First-principles data

hybrid DFT (HSE06) predicts that TiV2Ir (F-43m) has a theoretical band gap of 0.00 eV.

DFT (r2SCAN) gives Ge7S5Se2 (R-3m) a volume of 20.3 Å³ per atom.

DFT (r2SCAN) predicts that La2Rh3PdAs4 (P-4m2) has a field gradient Vzz (La) of 1.01 ×10²¹ V/m², a field gradient's asymmetry (La) of 0.03, a quadrupole coupling size (La) of 5.04 MHz and a highest NQR line (La) of 1.08 MHz.

r2SCAN+rVV10 predicts that CuTe2Se2 (C2/c) has an electrons per atom (filled shells, Se 4p) of 4.5 and a band centre from the Fermi level (filled shells, Se 4p) of -3.11 eV.

DFT (r2SCAN) predicts that NaGaOSe (Pmc21) has a mean Bader basin volume (Na) of 9.7 Å³, a mean Bader basin volume (Ga) of 11.6 Å³, a mean Bader basin volume (O) of 18.1 Å³ and a mean Bader basin volume (Se) of 40.0 Å³.

DFT (r2SCAN) gives Ac2MnSnS6 (P21/c) a Neel temperature of 88 K, a mean field temperature of 130 K, a Curie Weiss temperature of -226 K, a magnon bandwidth of 20 meV, a fastest magnon speed of 15 km/s and a slowest magnon speed of 5.6 km/s.

r2SCAN+rVV10 gives Y6Bi3Sb2Te (C2/m) an absorption of a small sphere in water (400 to 700 nm) of 11 μm²/μm³ and an absorption of a small sphere in water (700 to 1350 nm) of 4.0 μm²/μm³.

r2SCAN+rVV10 gives the SrTe(100)/ZnO(10-10) interface a work of separation of 0.889 J/m², a shortest distance across of 2.43 Å and an interface dipole of -0.936 eV.

r2SCAN with HSE06 band edges gives interstitial H in marcasite-type RuSb2 (Pnnm) (in the growth that favours it most) (remark: further charges may be stable) a formation energy with Fermi level at valence band top (charge +1) of 0.81 eV.

r2SCAN+U gives Cs2V3MoF12 (R-3m) a states at the Fermi level of 0.11 per eV per atom.

DFT (r2SCAN) predicts that BaIn2O4 (Pnma) has an energy above hull of 0.0 meV/atom, a cohesive energy of 4.77 eV/atom and a density of 7.20 g/cm³.

r2SCAN+U predicts that Cs2NaVF6 (C2/m) has a rms displacement along one axis at 0 K (Cs) of 0.046 Å, a rms displacement along one axis at 0 K (Na) of 0.063 Å, a rms displacement along one axis at 0 K (V) of 0.042 Å and a rms displacement along one axis at 0 K (F) of 0.070 Å.

DFT (r2SCAN) predicts that a neutral Fe antisite on the Ag site in FePd9Ag2 (P4/mmm) (24-atom cell) has a density of states within about 0.4 eV of the Fermi level of 0.808 states/eV per atom, a spin polarisation near the Fermi level of -32.87 %, a net spin moment of the cell of 15.21 μB and a largest spin moment on one atom of 3.611 μB.

DFT-PBEsol predicts that B6P2AsSb3 (P3m1) has a volume of 15.0 Å³ per atom.

hybrid DFT (HSE06) gives K2Ce2NpS6 (C2/m) a theoretical band gap of 2.33 eV.

PBEsol on HSE06 bands + spin-orbit coupling gives YZnAsO (P4/nmm) an electron mobility at 300 K (mean over directions) of 100.8 cm²/(V s), an electron mobility at 300 K (in the basal plane) of 130.1 cm²/(V s), an electron mobility at 300 K (along c) of 42.26 cm²/(V s), a hole mobility at 300 K (mean over directions) of 51.34 cm²/(V s), a hole mobility at 300 K (in the basal plane) of 68.12 cm²/(V s) and a hole mobility at 300 K (along c) of 17.78 cm²/(V s).

DFT (r2SCAN) gives CoAgSn4 (C2/c) a magnetisation of 0.065 T and a spin polarisation at Fermi level of -15 %.

DFT (r2SCAN) gives Sr4Pt3Zn (Pmm2) a bulk modulus of 46 GPa.

r2SCAN+rVV10 predicts that the ScSi(111)/4H SiC(11-20) interface (remark: this method failed a lab check: work of separation) has a work of separation of 2.44 J/m².

r2SCAN+rVV10 gives La4As2N2Se (C2/m) an elastic constant (C46) of -4.1 GPa.

DFT (r2SCAN) predicts that Ba2EuB6O12 (R-3) has a theoretical band gap of 0.20 eV.

DFT (r2SCAN) gives TlMgGaF6 (Imma) a mean electron mass of 2.20 electron masses.

DFT (r2SCAN) gives Ra2LaNbO6 (C2/m) an energy above hull of 0.0 meV/atom, a cohesive energy of 6.27 eV/atom, a density of 7.73 g/cm³ and a formation energy with spin-orbit coupling of -3.238 eV/atom.

DFT (r2SCAN) predicts that Sr5AuP (P21/m) has a plasma frequency of 1.54 eV, a rms Fermi velocity of 2.97 ×10⁵ m/s, a resistivity times mean free path of 69.6 ×10⁻¹⁶ Ω m², a lowest plasma frequency of 0.67 eV, a highest plasma frequency of 1.84 eV and a resistivity times mean free path along best axis of 45.2 ×10⁻¹⁶ Ω m².